Computed values

Task: estimate the r2SCAN result for trigonal AgIrCs$_{2}$H$_{6}$ (P$\bar{3}$m1).
Answer: cell volume (Z = 1) 181.2 Å³

Q: What does LDA give for trigonal Sn$_{5}$Ge$_{4}$Si$_{3}$ (P3m1)?
A: The cell volume is 315.9 Å³ and the number of atoms in the cell is 12.

Task: estimate the r2SCAN result for rock-salt gallium arsenide (Fm$\bar{3}$m).
Answer: cell volume 151.2 Å³ and number of atoms in the cell 8

Task: estimate the MACE-MPA-0 (machine-learned potential) result for trigonal Mg$_{6}$TeSe$_{5}$ (P31m).
Answer: cell volume (Z = 1) 338.4 Å³ and volume per atom 28.20 Å³

Task: estimate the PBEsol result for monoclinic strontium yttrium ruthenate (Sr$_{2}$YRuO$_{6}$) (C2/m).
Answer: cell volume 270.1 Å³ and number of atoms in the cell 20

Task: estimate the PBEsol result for CoPtFe2 (Pmmm).
Answer: cell volume (Z = 1) 48.68 Å³

Q: What does PBEsol give for monoclinic La$_{4}$N$_{2}$O$_{3}$ (C2/m)?
A: The cell volume is 338.6 Å³ and the number of atoms in the cell is 18.

Q: What does SevenNet-0 (machine-learned potential) give for monoclinic SnCSi$_{2}$O$_{8}$ (C2)?
A: The cell volume (24 atoms) is 307.5 Å³.

Task: estimate the r2SCAN result for tetragonal ZnRh$_{4}$Ge$_{2}$ (P4/mmm).
Answer: cell volume 100.1 Å³ and number of formula units Z 1

Q: What does PBEsol give for CsK4Cl5 (Immm)?
A: The cell volume (20 atoms) is 654.3 Å³.

Task: estimate the LDA result for Zn4S3O (P-43m).
Answer: cell volume (8 atoms) 134.7 Å³

Q: What does r2SCAN+U give for monoclinic PuCuAgO$_{5}$ (C2/c)?
A: The cell volume (Z = 4) is 460.5 Å³ and the volume per atom is 14.39 Å³.

Q: What does SCAN give for hexagonal Cu$_{4}$PtCa (P$\bar{6}$m2)?
A: The cell volume is 90.41 Å³ and the number of atoms in the cell is 6.

Q: What does rev-vdW-DF2 give for monoclinic NaAsSeS (Cc)?
A: The cell volume (16 atoms) is 388.6 Å³ and the volume per atom is 24.29 Å³.

Q: What does MS-B86bl give for tetragonal AlGa$_{2}$InAs$_{4}$ (I$\bar{4}$)?
A: The cell volume is 394.0 Å³ and the number of formula units Z is 2.

Q: What does PBEsol give for orthorhombic Pt$_{2}$Mo (Immm)?
A: The cell volume is 89.20 Å³ and the number of atoms in the cell is 6.

Q: What does B1WC give for trigonal BiMnLaO$_{6}$ (P312) (remark: not the ground state)?
A: The cell volume is 121.8 Å³ and the number of atoms in the cell is 9.

Task: estimate the r2SCAN+rVV10 result for Hg(IO3)2 (P21/c).
Answer: cell volume (Z = 2) 274.1 Å³ and volume per atom 15.23 Å³

Task: estimate the PBEsol result for orthorhombic Al$_{7}$Ni (Fmmm).
Answer: cell volume 478.4 Å³ and number of atoms in the cell 32

Task: estimate the r2SCAN result for tetragonal FeTa$_{4}$As (P4/mcc).
Answer: cell volume (12 atoms) 195.1 Å³ and volume per atom 16.26 Å³

Q: What does r2SCAN+rVV10 give for trigonal SnCa$_{2}$Br$_{6}$ (P$\bar{3}$m1)?
A: The cell volume is 588.4 Å³ and the number of atoms in the cell is 18.

Task: estimate the PET-OMat-S (machine-learned potential) result for monoclinic In$_{2}$ZnMgAs$_{2}$Se$_{2}$ (Pm).
Answer: cell volume 221.5 Å³ and number of atoms in the cell 8

Task: estimate the LDA result for orthorhombic Cu$_{7}$Ni (Cmmm).
Answer: cell volume (Z = 2) 175.0 Å³

Q: What does r2SCAN give for monoclinic FePS (P2$_{1}$/c)?
A: The cell volume is 156.1 Å³, the number of formula units Z is 4 and the volume per atom is 13.01 Å³.

Task: estimate the TPSS result for SnGe7 (Cm).
Answer: cell volume (16 atoms) 403.0 Å³

Task: estimate the rigid-ion Morse (force field) result for trigonal SnZnCu$_{2}$O$_{4}$ (P$\bar{3}$m1).
Answer: cell volume 105.6 Å³ and number of atoms in the cell 8

Task: estimate the PBE result for hexagonal CoY$_{2}$P$_{3}$ (P6/mmm).
Answer: cell volume (Z = 2) 212.4 Å³

Q: What does MACE-MPA-0 (machine-learned potential) give for orthorhombic SnZrPb$_{2}$O$_{6}$ (Pmm2)?
A: The cell volume (Z = 1) is 147.3 Å³ and the volume per atom is 14.73 Å³.

Task: estimate the PBE0 result for zircon-type hafnium silicate.
Answer: cell volume (24 atoms) 259.0 Å³ and volume per atom 10.79 Å³

Q: What does LDA give for NbSSe (R3m)?
A: The cell volume (hexagonal axes) is 172.7 Å³, the number of atoms in the cell is 9 and the volume per atom is 19.19 Å³.

Q: What does PBE give for cubic GaAlMn$_{6}$C$_{2}$ (Fm$\bar{3}$m)?
A: The cell volume is 443.0 Å³, the number of formula units Z is 4 and the volume per atom is 11.07 Å³.

Task: estimate the r2SCAN result for orthorhombic Zn$_{2}$Ag$_{2}$O$_{5}$ (Pna2$_{1}$).
Answer: cell volume (Z = 4) 419.8 Å³